Computed values

RuPoBr6 (P2/c) by r²SCAN+rVV10 (remark: the magnetic order is undecided) => net moment 0.63 μB/formula unit
A15 triniobium germanide by RPBE => total magnetic moment per formula unit 0.00 μB
CrPtS2 (R-3m) by DFT-LDA (remark: another spin order may be lower) => total magnetization per formula unit 0.54 Bohr magnetons
LiCrS2 (C2/m) by r2SCAN meta-GGA => magnetic moment 0.00 μB per formula unit
Ca3SbN (Pm-3m) by r²SCANh => total magnetic moment 0.00 μB/formula unit
Y4Co5Ru (C2) by r2SCAN meta-GGA => total spin moment per formula unit 0.00 μB
NaAsTe2 (C2) by r²SCAN+rVV10 => total magnetic moment per formula unit 0.00 μB
Ta4Ni9Cu3 (Pmm2) by r2SCAN meta-GGA => net magnetic moment 0.00 μB per formula unit
AgBe2GaS4 (I-42m) by r2SCAN meta-GGA => net magnetic moment 0.00 μB per formula unit
MgZr2As3 (Immm) by r2SCAN meta-GGA => magnetic moment 0.00 μB/formula unit
ZnSc2O4 spinel by r2SCAN meta-GGA => total magnetic moment 0.00 μB per formula unit
CoAl3 (R-3m) by DFT (PBEsol) => total magnetic moment per formula unit 0.46 μB
K2Hg3Sb (P-6m2) by r2SCAN meta-GGA => net magnetic moment 0.00 μB/formula unit
Sb2CrO2Se3 (I4/mmm) by r2SCAN meta-GGA (remark: other calculations of this phase find no net moment) => net moment 3.02 μB/formula unit
HfCu2 (I4/mmm) by r2SCAN meta-GGA (remark: the magnetic order is undecided) => total spin moment 0.21 μB per formula unit
NiIn2GaO6 (Amm2) by r²SCAN+U => magnetic moment 0.00 μB/formula unit
titanium oxide sulfate (TiO(SO4)) (P2_1/c) by r²SCAN+rVV10 => net magnetic moment 0.00 μB/formula unit
Th3O2N2Se (R-3m) by r²SCAN+rVV10 => magnetic moment 0.00 μB per formula unit
W18O49 (P2/m) by rVV10 => magnetic moment 0.00 μB/formula unit
BiMnS2Br (C2/m) by r2SCAN meta-GGA => total spin moment per formula unit 0.00 μB
Nb3Au (Pm-3n) by DFT-LDA => net moment per formula unit 0.00 μB
IrAg3 (Pmm2) by DFT (PBE) (remark: another spin order may be lower) => total magnetization per formula unit 0.63 Bohr magnetons
Sr3Pd2O5 (Immm) by r2SCAN meta-GGA => total spin moment per formula unit 0.00 μB
Sr3Nb4O9 (C2/m) by DFT (PBEsol) => net magnetic moment 0.00 μB/formula unit
α-germanium(II) telluride (R3m) by HSE06 hybrid DFT => total magnetic moment 0.00 μB/formula unit
SrAu2SiSe4 (C222_1) by r²SCAN+rVV10 => total spin moment per formula unit 0.00 μB
Pb3TiO4 (R3m) by r²SCAN+U+rVV10 => net magnetisation 0.00 μB per formula unit
Zr2Cr3B14 (P-6m2) by r2SCAN meta-GGA => total spin moment 0.00 μB per formula unit
PdCuBe4 (F-43m) by r2SCAN meta-GGA => net magnetisation 0.00 μB per formula unit
Ir4Ge3 (P2_1/m) by r2SCAN meta-GGA => net moment 0.00 μB/formula unit
Ruddlesden-Popper Sr3Fe2O6 (I4/mmm) by DFT (PBEsol) (remark: not the ground state) => net moment per formula unit 8.35 μB
Fe6Co2Pt (Immm) by HSE06 hybrid DFT (remark: another spin order may be lower) => total magnetic moment 22.51 μB per formula unit